r²SCAN+U run on monoclinic AgCeCl₆ [P2₁/c] finished: net spin moment = 0.0 Bohr magnetons per atom
r²SCAN run on LiGa2Al4SnAs7 [R3m] finished: net spin moment = 0.0 Bohr magnetons per atom
PBEsol+SOC run on monoclinic Co₂FeNi₂Pt₅ [P2/m] finished: net spin moment = 0.9 Bohr magnetons per atom
r²SCAN+U+rVV10 run on cubic Br₆Cs₂GaV [Fm3̄m] finished: net spin moment = 0.0 Bohr magnetons per atom
r²SCAN run on monoclinic LiS₃Y₂ [C2/m] finished: net spin moment = 0.0 Bohr magnetons per atom
r²SCAN+rVV10 run on tetragonal Al₅LiMg₂Te₁₀ [I4̄] finished: net spin moment = 0.0 Bohr magnetons per atom
LAK run on orthorhombic B₄Cr₃ [Immm] (remark: in its own antiferromagnetic order) finished: net spin moment = 0.0 Bohr magnetons per atom
r²SCAN run on tetragonal CoGa₂Ir₂Mn₂V [P4̄m2] finished: net spin moment = 0.6 Bohr magnetons per atom
r²SCAN+U+rVV10 run on tetragonal As₂FeO₄ [P4₂/mbc] finished: net spin moment = 0.0 Bohr magnetons per atom
r²SCAN run on hexagonal B₆FeTi₂ [P6/mmm] finished: net spin moment = 0.2 Bohr magnetons per atom
r²SCAN run on hexagonal Ga₃MnY₅ [P6₃/mcm] finished: net spin moment = 0.0 Bohr magnetons per atom
r²SCAN+U run on rhombohedral Ca₃NiO₆Ti [R3̄c] finished: net spin moment = 0.2 Bohr magnetons per atom